Formula; Symmetry; System; Method; Remark; Result
HgGa4As4Se; R3m, No. 160; (11-20) surface, HgGa4As4Se termination above HgGa4As4Se; r2SCAN+rVV10; -; tensile surface stress averaged over directions 0.8 N/m
SrAl2Se2S2; Cccm, No. 66; -; r2SCAN+rVV10; -; "bulk over shear modulus 1.61; longitudinal sound speed 4.59 km/s; transverse sound speed 2.67 km/s; mean sound speed 2.97 km/s; Debye temperature 302 K; minimum lattice thermal conductivity 0.65 W/(m K)"
Ni2Pd5Se4; P21212, No. 18; -; r2SCAN; the magnetic order is undecided; "largest atomic moment 0.27 μB; magnetisation 0.04 T; size of the spin polarisation at Fermi level 33 %; lead of parallel spins over the best other order 0.5 meV per magnetic atom"
Cu2HgCl4; P-42m; -; r2SCAN + spin-orbit coupling; -; r2SCAN gap with the coupling 0.28 eV
CaAu4In2Sn; R-3m, No. 166; -; SOGGA; -; volume 20 Å³/atom
Sm3Co2Ge4; C2/m, No. 12; -; r2SCAN; -; "elastic constant (C44) 49.1 GPa; elastic constant (C55) 50.6 GPa; elastic constant (C66) 74.5 GPa; elastic constant (C15) 13.2 GPa; elastic constant (C25) 6.3 GPa; elastic constant (C35) -13.7 GPa"
NaLi2CeBi2; P-3m1, No. 164; -; r2SCAN+rVV10; -; "electron density of states mass 2.8 m_e; effective density of conduction states at 300 K 1.2e+20 per cm³; distance to the next conduction band of its spin 0.01 eV; hole mass 0.52 m_e; hole density of states mass 1.2 m_e; effective density of valence states at 300 K 3.4e+19 per cm³"
Ca3Hf3WN8; R-3m, No. 166; -; r2SCAN; -; "gap slope with pressure -8.5 meV/GPa; theoretical gap slope with log volume 1.45 eV; theoretical least direct gap slope with log volume 1.45 eV; hydrostatic bulk modulus 170 GPa"
SrLaCuS3; Pnma, No. 62; -; r2SCAN; -; "energy above hull 0.0 meV/atom; cohesive energy 5.06 eV/atom; density 4.77 g/cm³"
La6ZnSi2; Immm, No. 71; -; r2SCAN; -; bulk modulus 37 GPa
cubic zinc selenide; -; indium incorporated on the zinc sublattice next to chlorine incorporated on the selenium sublattice; HSE06; -; "binding energy (positive if they attract) (Cl_Se(+1) + In_Zn(+1) → Cl_Se–In_Zn(+2)) -0.58 eV; binding energy (positive if they attract) (Cl_Se(+1) + In_Zn(+1) + 2 e⁻ → Cl_Se–In_Zn(0)) 1.01 eV"
LuWO4Cl; C2/m, No. 12; -; r2SCAN; -; mean electron effective mass 1.40 m_e
Y3Mg3RhCuZn; P-6, No. 174; -; r2SCAN; -; "electron phonon coupling lambda 0.45; three lowest branches share of lambda 26 %; superconducting temperature 0.51 K; superconducting temperature anisotropic 0.51 K; superconducting temperature by McMillan's formula 0.59 K; superconducting temperature by Allen and Dynes formula 0.60 K"
Na4Ag; I41/a; -; r2SCAN; -; "field gradient Vzz (Na) 0.44 ×10²¹ V/m²; field gradient's asymmetry (Na) 0.60; quadrupole coupling size (Na) 1.10 MHz; highest NQR line (Na) 0.582 MHz; field gradient Vzz (Ag) -0.32 ×10²¹ V/m²; field gradient's asymmetry (Ag) 0.00"
Zn4TeSeCl4; C2/m, No. 12; -; r2SCAN+D3(BJ); -; density of states within about 0.4 eV of the Fermi level 0.073 states/eV per atom
Mo (110)/TiO2-ended SrTiO3 (001) (cubic perovskite structure); -; -; r2SCAN+rVV10; this method failed a lab check: a work of adhesion's change between two substrates; "work of separation 2.17 J/m²; work of adhesion (at most twice the metal's surface energy) 2.17 J/m²; contact angle 111 degrees"